Computed values

Compound, Space group, Method, Result
LaPdAgSi2, I-4m2, DFT (r2SCAN), ε2 at 0.5 eV excluding the intraband (Drude) term 14; ε2 at 0.75 eV excluding the intraband (Drude) term 28; ε2 at 1 eV excluding the intraband (Drude) term 22; ε2 at 1.25 eV excluding the intraband (Drude) term 15; ε2 at 1.5 eV excluding the intraband (Drude) term 13; ε2 at 2 eV excluding the intraband (Drude) term 13
LaCoNi2 intermetallic, R-3m, DFT (r2SCAN), ε2 at 3 eV excluding the intraband (Drude) term 14; ε2 at 5 eV excluding the intraband (Drude) term 5.6